Calculated properties

| Compound | Space group | Functional | Elastic tensor component C11 [GPa] | Elastic tensor component C12 [GPa] | Elastic tensor component C13 [GPa] | Elastic tensor component C33 [GPa] | Elastic tensor component C44 [GPa] | Elastic tensor component C66 [GPa] |
|---|---|---|---|---|---|---|---|---|
| BaNiRuGe2 | I-4m2 | DFT-r2SCAN | 142 | 55.3 | 52.2 | 72.7 | 46.3 | 60.8 |
| tetragonal La2MnZnAs2O2 | P-4m2 | DFT-r2SCAN | 159 | 41.3 | 46.8 | 99.7 | 37.8 | 52.6 |